Simulation summary

monoclinic Al1 B1 Ba1 O4 (No. 8) | r2SCAN | maximum polar LO phonon wavenumber 1058 cm^-1
orthorhombic N4 Sc2 W1 (No. 70) | r2SCAN | mass density 6.05 g/cm3 | atomisation energy per atom 6.36 eV atom⁻¹
Mg2Ge3O8 (C2/m) | r2SCAN | static dielectric constant κ 9.3
orthorhombic Co1 Fr2 O3 (No. 63) | r2SCAN+U | hole eff. mass (b direction) 7.8 m_0 | m*h,a 14 m_0 | c-axis hole mass mh,c 15 m_0
orthorhombic Ag1 Se1 Tl1 (No. 62), electron carriers | r2SCAN + SOC (remark: The undoped crystal's own electrons and holes change the coefficient by 10 μV/K or more up to 10¹⁹ per cm³ at 900 K, and the second set's often at heavier doping and lower temperature too. Those values hang on the gap, and on giving electrons and holes the same relaxation time. r2SCAN usually makes a gap too narrow. HSE06 gives these bands a gap of 0.99 eV) | Seebeck coefficient at 900 K and a carrier concentration of 1e+18 cm⁻³ -352 uV/K | Seebeck coefficient at 900 K and a carrier concentration of 1e+19 cm⁻³ -419 uV/K | Seebeck coefficient at 900 K and a carrier concentration of 1e+20 cm⁻³ -244 uV/K | Seebeck coefficient at 900 K and a carrier concentration of 1e+21 cm⁻³ -109 uV/K
hexagonal B4 Co3 Ir3 Sc2 (No. 191), superlattice period 2 + 2 | PET-OMat-S (machine-learned potential) | cell volume per atom 11.8 Å³ per atom
Ca3Cd2Ge4 (C2/m) | r2SCAN | density of states within about 0.2 eV of the Fermi energy 0.177 states/eV per atom
tetragonal C2 Mn1 Ru1 Y1 (No. 119) | r2SCAN | principal component of the electric field gradient at the yttrium site -5.84 ×10²¹ V/m² | yttrium electric field gradient (EFG) asymmetry parameter 0.00 | principal component of the electric field gradient at the manganese site 5.27 ×10²¹ V/m² | manganese electric field gradient (EFG) asymmetry parameter 0.00 | magnitude of the Mn quadrupole coupling constant 42.1 MHz | highest-frequency Mn NQR line 12.6 MHz
tetragonal ordered CdTe0.5Se0.25S0.25 (No. 121) | r2SCAN+rVV10 | root-mean-square displacement of Cd along one axis at 0 K 0.048 Å | root-mean-square displacement of Te along one axis at 0 K 0.043 Å | root-mean-square displacement of Se along one axis at 0 K 0.047 Å | root-mean-square displacement of S along one axis at 0 K 0.055 Å
orthorhombic H8 N2 Se2 (No. 38) | r2SCAN+rVV10 | effective mass of electrons 0.29 m_0
HfZr2Ag (P4/mmm) | r2SCAN | a-axis lattice constant 3.188 Å | cell length c 8.421 Å | mass density 9.094 g/cm3 | mean nearest-neighbour distance 3.060 Å
amorphous Ga9Ge7Te84 | r2SCAN+rVV10 (remark: a learned potential made the glass) | ρ 5.56 g/cm3
tetragonal Fe2 Ni9 Sn1 (No. 123) | r2SCAN | principal component of the electric field gradient at the iron site -0.01 ×10²¹ V/m² | principal component of the electric field gradient at the tin site 2.50 ×10²¹ V/m² | tin electric field gradient (EFG) asymmetry parameter 0.00
orthorhombic Cd1 Cs1 F7 Hf1 (No. 63) | r2SCAN | fluorine 2p occupation number per atom 5.7 | occupied F 2p band center relative to the valence band maximum -1.84 eV
orthorhombic ordered CdTe0.8S0.2 (No. 44) | r2SCAN+rVV10 | shallow-donor binding energy in the hydrogenic effective-mass approximation 12.9 meV | effective donor Bohr radius aD 53.3 Å | ε_static (point-charge screening) 10.5
tetradymite Bi2Te2S, S vacancy | r2SCAN+rVV10 with HSE06 band edges (remark: further charges may be stable) | double donor level (2+/+) above Ev 0.66 eV | double donor level (2+/+) below Ec 0.12 eV | donor level (+/0) above Ev 0.67 eV | donor level (+/0) below Ec 0.11 eV
cubic Ba2 O6 Pd1 Th1 (No. 225) | r2SCAN shifted to the HSE06 gap | static refractive index n(0) 2.28 | optical permittivity ε_opt 5.21 | real refractive index (589 nm) 2.39 | Abbe number 16 | energy at which direct absorption first reaches 1 per micrometre 3.90 eV | calculated absorption onset energy minus bandgap 0.35 eV
monoclinic La2 O6 S1 (No. 15), F replacing O, 8f site at (0.25, 0.49, 0.62), most favorable growth conditions for the defect | r2SCAN with HSE06 band edges | defect formation energy at the valence band maximum (q = +1) -2.77 eV | defect formation energy at the valence band maximum (q = 0) 3.00 eV | defect formation energy at the valence band maximum (q = -1) 9.26 eV
monoclinic Mo1 O8 V2 (No. 12) | r2SCAN | band-gap shift per unit pressure -3.3 meV/GPa | calculated bandgap volume deformation potential αV 0.56 eV | calculated aV (lowest direct gap) -2.01 eV | bulk modulus −V(∂P/∂V) 168 GPa
Yb2Si2O7 (C2/m) | r2SCAN | elastic stiffness C46 23.5 GPa
wurtzite GaN (P63mc), Ni on Ga's site | r2SCAN with HSE06 band edges (remark: further charges may be stable) | emission linewidth at room temperature for hole capture by the -1 charge state 0.42 eV
hexagonal Nb1 S2 (No. 194) | r2SCAN+rVV10 | largest local moment 0.37 μ_B | magnetic polarization J 0.00 T | absolute DOS spin polarization at EF 0.00 % | magnetic energy difference ΔE = E_other − EFM (lowest-energy other order) -11.6 meV per magnetic atom
trigonal La1 Mo1 O6 Sc1 (No. 149) | r2SCAN | mean atoms-in-molecules (AIM) charge on La 2.30 e | mean atoms-in-molecules (AIM) charge on Sc 2.09 e | mean atoms-in-molecules (AIM) charge on Mo 2.89 e | mean atoms-in-molecules (AIM) charge on O -1.21 e
monoclinic Cr1 Mn1 S4 (No. 10) | r2SCAN+rVV10 | interband contribution to ε2 at 3 eV 11 | interband contribution to ε2 at 5 eV 7.0